orthorhombic Cd₂ZnO₃ in Imm2, orthorhombic, Li incorporated on the Zn sublattice by DD-RSH-CAM → ε(+1/−1) − Ev 0.97 eV, Ec − ε(+1/−1) 0.82 eV
monoclinic LuYMgSnO₆ in Pc, monoclinic by r²SCAN → cell volume per atom 12 Å³ per atom